Simulation summary

Formula & Symmetry & System & Theory & Result \\
\hline
BaSr2Al2As4 & C2/m, No. 12 & - & r2SCAN+rVV10 shifted to the HSE06 gap & calculated optical absorption onset relative to Eg 0.38 eV; lowest photon energy with direct absorption coefficient α_dir ≥ 10 μm⁻¹ 2.33 eV; optical absorption coefficient for vertical transitions at a wavelength of 589 nm 8.3 per μm; ideal solar cell efficiency for a 0.5 μm thick absorber with direct absorption only 19.6 % \\
Cr2W2O9 & R-3c & - & r²SCAN & formation enthalpy -2.33 eV/atom \\
LaSc5Ag4 & P4/mmm, No. 123 & - & r²SCAN & imaginary dielectric function ε2 (interband only) at 3 eV 8.0; imaginary dielectric function ε2 (interband only) at 5 eV 5.2 \\
BaMgGe & P4/nmm, No. 129 & - & r²SCAN & electric field gradient (EFG) Vzz at barium nuclei 4.71 ×10²¹ V/m²; electric field gradient asymmetry η at the barium nucleus 0.00; size of the Ba NMR quadrupolar coupling CQ 26.9 MHz; highest zero-field quadrupole resonance frequency of the Ba nuclei 13.4 MHz; electric field gradient (EFG) Vzz at magnesium nuclei 0.02 ×10²¹ V/m²; electric field gradient (EFG) Vzz at germanium nuclei 2.61 ×10²¹ V/m² \\
K7Na3Zn4Ge4S17 & P-43m, No. 215 & - & r2SCAN, harmonic & minimum optical phonon frequency at q = 0 (r2SCAN, imaginary given as negative) -29 cm^-1; r2SCAN frequency of the highest-lying Γ phonon before the LO-TO correction 454 cm^-1; r2SCAN minimum phonon frequency ω_min over cell-doubling modes (< 0 if imaginary) -58 cm^-1; frequency of the most unstable phonon mode from r2SCAN (negative, or 0 if all modes are stable) -58 cm^-1; ω_max (r2SCAN) 462 cm^-1 \\
YMnAl4 & Pmma, No. 51 & - & r²SCAN & electronic DOS at the Fermi energy 0.32 per eV per atom \\
Pt4AgBi & F-43m, No. 216 & - & r²SCAN & density 16.7 g/cm^3 \\
TlAg2MnBr6 & R3 & - & HSE & calculated band gap 0.00 eV \\
Zn2Sn2AsP3 & C2 & - & evGW0 & calculated band gap 1.47 eV \\
PbZn3Se2Te2 & Amm2, No. 38 & - & r²SCAN & softest optical mode frequency at q = 0 (negative if unstable) 33.76 cm^-1; average high-frequency dielectric constant 8.878; long-wavelength refractive index n∞ averaged over polarisation directions 2.980 \\
Pm-3m HfRu(110) on Pm-3m BaSnO3(110) & - & - & r2SCAN+rVV10 & closest atomic contact across the interface 2.00 angstrom; interface dipole (ID) -0.0616 eV \\
ferberite (FeWO4) & P2/c & (001) surface, 9.8 Å film & DFT-LDA & electronic DOS in a window of about ±0.2 eV centered on the Fermi energy 0.521 states/eV per atom; spin polarization near the Fermi level -100 %; maximum local spin moment 3.453 Bohr magnetons \\
Cs5Nb2S4Cl9 & Immm & - & r2SCAN + spin-orbit coupling & intrinsic Seebeck coefficient along the a axis at 900 K 320 uV/K; thermopower S (undoped, c direction, 900 K) 115 uV/K \\
In6SnTe10 & C2, No. 5 & - & r2SCAN+rVV10 & splitting of the top two valence bands 0.14 eV \\
B13C2 & R-3m, No. 166 & (10-14) slab & r²SCAN & surface energy 2.67 J m-2 \\
PbAs2O6 & P6_3/mcm, No. 193 & - & r²SCAN & me* 0.39 m0 \\